Calculated properties

## Rb2NbI2Cl4 (Fmmm)
r2SCAN+rVV10 results
unit-cell volume (36 atoms): 1176 Å³
volume per atom: 32.68 Å³

## In2CO (I-42d)
DFT-PBEsol results
unit-cell volume (16 atoms): 260.0 Å³

## palladium platinum nickel silicide (PdPt2NiSi2) (P3m1)
DFT-PBEsol results
unit-cell volume (6 atoms): 83.73 Å³

## NbMo2CrN4 (P-6m2)
DFT-PBEsol results
unit-cell volume (Z = 1): 76.33 Å³

## Sc-Co-Ru-Al compound ScCoRuAl (F-43m)
DFT-r2SCAN results
unit-cell volume (16 atoms): 226.6 Å³

## scandium titanium phosphide (ScTi3P2) (I4mm)
DFT-r2SCAN results
unit-cell volume (Z = 2): 187.9 Å³

## Ba-Al compound BaAl4 (I4/mmm)
CHGNet 0.3.0 (machine-learned potential) results
unit-cell volume: 239.2 Å³
number of atoms in the cell: 10

## Ba3C (Cmme)
r2SCAN+D3(BJ) results
unit-cell volume (16 atoms): 635.9 Å³
volume per atom: 39.74 Å³

## LaHSe (P63/mmc)
r2SCAN+rVV10 results
unit-cell volume (6 atoms): 117.4 Å³

## Sr-Ni-Sn compound SrNiSn2 (R-3m)
DFT-r2SCAN results
unit-cell volume (hexagonal axes): 301.2 Å³
number of formula units Z: 3
volume per atom: 25.10 Å³

## SiGeO4 (Cmmm)
DFT-PBEsol results
unit-cell volume: 103.5 Å³
number of formula units Z: 2

## Hf2TiTaN (P4/mmm)
MS-PBEl results
unit-cell volume: 81.67 Å³
number of formula units Z: 1

## tungsten hafnium oxide (WHfO4) (Pmn21)
CHGNet 0.3.0 (machine-learned potential) results
remark: doubtful: it relaxed to a cell whose proportions differ from the given one's by over 8%
unit-cell volume (12 atoms): 151.5 Å³

## IrGa (Pnma)
PET-OMAD-S (machine-learned potential) results
unit-cell volume: 118.1 Å³
number of atoms in the cell: 8

## mercury beryllium iodide (HgBe3I6) (R-3)
r2SCAN+rVV10 results
unit-cell volume (hexagonal axes): 2072 Å³
number of formula units Z: 6
volume per atom: 34.53 Å³

## Ti-Mn-Fe-Co compound Ti10Mn8FeCo (I4/mmm)
MACE-MPA-0 (machine-learned potential) results
unit-cell volume (40 atoms): 526.6 Å³
volume per atom: 13.17 Å³

## strontium ruthenium iridium selenide (SrRuIrSe6) (P312)
DFT-r2SCAN results
unit-cell volume: 210.5 Å³
number of atoms in the cell: 9

## Ba4SbBiO (I4mm)
SevenNet-0 (machine-learned potential) results
unit-cell volume (14 atoms): 535.4 Å³
volume per atom: 38.24 Å³

## ZrWSiN (R3m)
CHGNet 0.3.0 (machine-learned potential) results
unit-cell volume (hexagonal axes, Z = 3): 169.1 Å³
volume per atom: 14.09 Å³

## InSb-I
DFT (LDA) results
unit-cell volume: 268.0 Å³
number of atoms in the cell: 8

## Ag3POS3 (Cm)
MACE-MPA-0 (machine-learned potential) results
unit-cell volume: 338.9 Å³
number of formula units Z: 2

## Au2CuSbSe4 (I-42m)
r2SCAN+SOC results
unit-cell volume: 406.1 Å³
number of atoms in the cell: 16

## scandium yttrium aluminum oxide (Sc2YAlO6) (R3)
DFT-r2SCAN results
unit-cell volume (hexagonal axes): 338.1 Å³
number of formula units Z: 3

## Ca3Hf2O7 (Cmc21)
DFT-r2SCAN results
unit-cell volume: 638.4 Å³
number of atoms in the cell: 48
volume per atom: 13.30 Å³

## BaCo2SbBi (P4/nmm)
DFT-PBE results
unit-cell volume: 228.4 Å³
number of atoms in the cell: 10

## Ti-Mo-Fe compound TiMo4Fe3 (R-3m)
DFT-r2SCAN results
unit-cell volume (hexagonal axes, Z = 3): 342.0 Å³
volume per atom: 14.25 Å³

## sodium thallium indium chloride (Na2TlInCl4) (P2/m)
MACE-MPA-0 (machine-learned potential) results
unit-cell volume (Z = 1): 229.4 Å³

## Cd-Ir-Ni-Ga compound CdIrNiGa (F-43m)
DFT (LDA) results
unit-cell volume (16 atoms): 223.6 Å³

## gallium tin silicide (Ga4Sn3Si) (I-42m)
DFT-PBEsol results
unit-cell volume: 338.0 Å³
number of atoms in the cell: 16
volume per atom: 21.12 Å³

## Co21NiPt2 (Immm)
DFT-PBEsol results
unit-cell volume (Z = 2): 522.3 Å³

## cubic perovskite CsMgCl3
PET-OMAD-S (machine-learned potential) results
unit-cell volume (Z = 1): 127.0 Å³

## LaIrSi3 (I4mm)
DFT-PBEsol results
unit-cell volume (Z = 2): 180.1 Å³